Calculations on orthorhombic CSbTi3 [Cmcm] with r2SCAN yield an electric field gradient Vzz at C of 0.12 ×10²¹ V/m², a η of the EFG at C of 0.94, an electric field gradient Vzz at Sb of 10.3 ×10²¹ V/m², a η of the EFG at Sb of 0.80, a Sb quadrupolar coupling constant CQ (absolute value) of 135 MHz and a frequency of the uppermost Sb NQR line of 37.0 MHz.
Calculations on Cs2ZrCl6 [P-3m1] with MS1 (remark: doubtful) yield an average electron effective mass of 3.09 m₀.
With PBEsol+SOC, we obtain for cubic F3Mn [Pm-3m] a maximum site-projected spin moment of 3.706 μB and a maximum absolute m_orb over all atomic sites of 0.018 μB. Experimentally, F3Mn (monoclinic, C2/c) has an ordered moment of 4 μB (for Mn, neutron diffraction).
Calculations on orthorhombic ordered In0.5Ga0.5P [Pmn2_1] with HSE06 yield a calculated minimum direct band gap of 1.755 eV. Experimentally, In0.5Ga0.5P (alloy, F-43m) has a band gap of 1.85 eV (direct).
Calculations on monoclinic ordered In0.5Al0.25Ga0.25P0.5Sb0.5 [Pm] with r2SCAN yield a lowest ω_opt(Γ) (< 0 if imaginary) of 47.66 1/cm.
With r2SCAN+U, we obtain for CaMn2O4 [Fddd] a heat of formation of -2.4 eV/atom.
With HSE06+SOC, we obtain for p-type carriers in tetragonal H4K2Pd [I4/mmm] (remark: The holes are so heavy that they may hop rather than move in bands, which the calculation assumes) a Seebeck coefficient (1e+18 cm⁻³ doping, 600 K) of 832 uV/K, a Seebeck coefficient (1e+19 cm⁻³ doping, 600 K) of 634 uV/K, a Seebeck coefficient (1e+20 cm⁻³ doping, 600 K) of 435 uV/K and a Seebeck coefficient (1e+21 cm⁻³ doping, 600 K) of 236 uV/K.
Calculations on monoclinic O5STc [C2/c] with r2SCAN yield an electric field gradient Vzz at S of -1.68 ×10²¹ V/m², a η of the EFG at S of 0.73, a S quadrupolar coupling constant CQ (absolute value) of 2.82 MHz and a frequency of the uppermost S NQR line of 1.53 MHz.
Calculations on tetragonal TiWZn [P4/nmm] with r2SCAN yield a ρλ along the worst axis of 45.9 ×10⁻¹⁶ Ω m².
With LDA, we obtain for Ga_Zn in trigonal CaInZn [P31m] (1 in every 9 substituted) a mean density of states in a window of roughly ±0.4 eV centred on EF of 0.550 states/eV per atom.
Calculations on tetragonal CdF6Ni2 [P4_2/mnm] with r2SCAN+U yield an in-plane (ab) electron effective mass of 0.51 m₀ and an electron effective mass along [001] of 0.48 m₀.
Calculations on orthorhombic AuF [Pnma] with r2SCAN+rVV10 yield a L* value of 66, a colour parameter a* of 1, a b* coordinate in CIELAB colour space of 2 and a metric chroma C*ab of 2.
With r2SCAN with HSE06 band edges, we obtain for S_N in monoclinic BeLiN [P2_1/c] (optimal growth conditions for forming the defect) an energy of defect formation with the Fermi level at the gap centre of 2.63 eV.
Calculations on tetragonal AgAsNa2Se4 [I-4] with r2SCAN+rVV10 yield a heat of formation of -0.6 eV/atom.
With r2SCAN with HSE06 band edges, we obtain for Be_B in monoclinic BBiO3 [P2_1/c] (optimal growth conditions for forming the defect) (remark: further charges may be stable) an energy of defect formation with the Fermi level at the gap centre of 0.16 eV.
With r2SCAN with HSE06's shift, we obtain for a-Al0.54Hf0.46O1.73 (remark: a learned potential made the glass) a calculated Tauc band gap of 5.782 eV and an optical constant n at 633 nm of 1.905.
With r2SCAN+rVV10, we obtain for a cubic BaNbO3(100)/B2 ErMg(100) junction an ideal work of separation (W_sep) of 2.56 J/m^2, a minimum atom–atom distance between film and substrate of 2.22 Å and a Φ(BaNbO3) − Φ(ErMg) of -0.43 eV.
With r2SCAN, we obtain for orthorhombic O3PtSr [Pnma] an electric field gradient Vzz at Sr of -5.00 ×10²¹ V/m², a η of the EFG at Sr of 0.77, a Sr quadrupolar coupling constant CQ (absolute value) of 36.9 MHz and a frequency of the uppermost Sr NQR line of 5.85 MHz.
With r2SCAN, we obtain for trigonal IrO6SnSr [P-31c] (at 300 kelvin) a median mean free path Λ of thermal energy carriers of 31 nm, a median heat-carrier speed of 2.4 km s⁻¹ and a median τph (heat carriers) of 13 ps.
Calculations on hexagonal Fe2Ti [P6_3/mmc] with r2SCAN yield a heat of formation of -0.2 eV/atom. When Fe2Ti (hexagonal, P63/mmc) is measured, the formation enthalpy is -87.4 kJ/mol (298 K).
With r2SCAN+rVV10, we obtain for a-Zr0.86Ba0.14Ox (remark: a learned potential made the glass) an ion-clamped dielectric constant of 4.37 and a static dielectric constant of 21.8.
Calculations on hexagonal GaS2Sc [P6_3/mmc] with r2SCAN yield a compression modulus of 51 GPa.
Calculations on La4SnSe2S [Imma] with r2SCAN+rVV10 (remark: metallic, and in good metals electrons carry most of the heat) yield a Pugh ratio (K/G) of 1.80, a longitudinal wave speed cL of 4.41 km s⁻¹, a sound velocity vT (shear mode) of 2.49 km s⁻¹, a vm of 2.77 km s⁻¹, a θ_Debye of 268 K and a minimum lattice thermal conductivity of 0.55 W/(m K).
With r2SCAN+SOC, we obtain for hexagonal CrSSe [P-6m2] a Se orbital moment for magnetization along the c axis of 0.003 μB.